Simulation summary

formula  space group  method  result
RhLaP  P213  r²SCAN  mean Bader charge (La) 1.54 e; mean Bader charge (Rh) -0.73 e; mean Bader charge (P) -0.81 e
Rb2MgGeS4  I-42m  GGA-PBEsol  energy of formation -1.05 eV/atom
ScTaMn4  R3m  r²SCAN  absorption of a small sphere in water (400 to 700 nm) 12 μm²/μm³; absorption of a small sphere in water (700 to 1350 nm) 4.2 μm²/μm³
MgCaSrSbAs  Cmc21  HSE  calculated least direct gap 1.57 eV; calculated band gap with spin-orbit coupling 1.11 eV; calculated least direct gap with spin-orbit coupling 1.48 eV
B1 MgTe  -  r2SCAN+rVV10  electron density of states mass 0.53 m_e; effective density of conduction states at 300 K 9.6e+18 per cm³; distance to the next conduction band 2.46 eV; hole mass 0.58 m_e; hole density of states mass 4.1 m_e; effective density of valence states at 300 K 2.1e+20 per cm³
PbTlPO4  P21/m  r2SCAN+rVV10  nearest neighbours (P–O) 1.53 Å; nearest neighbours (Pb–O) 2.35 Å; nearest neighbours (Tl–O) 2.74 Å
AgSr2O3  Immm  r²SCAN  permittivity at 633 nm (ε1) 3.5; permittivity at 633 nm (ε2) 0.13
Bi2Pb6Se2S7  R-3m  r2SCAN+rVV10  mean Bader basin volume (Pb) 24.2 Å³; mean Bader basin volume (Bi) 23.9 Å³; mean Bader basin volume (Se) 33.7 Å³; mean Bader basin volume (S) 27.7 Å³
Al4CuSc5  P4/mmm  r²SCAN  width of hyperbolic range 0.00 eV; mean interband ε2 from 800 to 2500 nm 32
InAlPAs  P3m1  r²SCAN  lattice constant a 4.073 Å; lattice constant c 6.749 Å; density 4.243 g/cm³; mean distance to the nearest neighbour 2.479 Å
Sr3TeO6  P21/c  r²SCAN  distance to the next valence band 0.00 eV
C14 Laves phase Fe2Nb  P63/mmc  r2SCAN+rVV10  volume 13.6 Å³/atom